DFT results

formula  symmetry  case  method  result  expt.
CaYCuGa  F-43m, cubic  -  r²SCAN  heat of formation -0.35 eV atom⁻¹  -
SiO2(001) (P41212)/monoclinic SrGeO3(10-1) stack  -  -  r2SCAN+rVV10  shortest nearest-neighbour distance across the interface 1.62 angstrom  -
alpha-Al2O3  R-3c, rhombohedral  yttrium incorporated on the aluminum sublattice paired with calcium incorporated on the aluminum sublattice  r²SCAN  association energy ((Ca_{Al}–Y_{Al})•• formed from Ca_{Al}• + Y_{Al}•, > 0 is attractive) 0.06 eV; association energy ((Ca_{Al}–Y_{Al})• formed from Ca_{Al}• + Y_{Al}×, > 0 is attractive) 0.23 eV; association energy ((Ca_{Al}–Y_{Al})× formed from Ca_{Al}× + Y_{Al}×, > 0 is attractive) 0.29 eV; association energy ((Ca_{Al}–Y_{Al})′ formed from Ca_{Al}′ + Y_{Al}×, > 0 is attractive) 0.09 eV  -
CuTa2O6  P-1  -  HSE  computed band-gap energy 3.94 eV  CuTa2O6 (phase not stated): band gap 2.4 eV (approximate)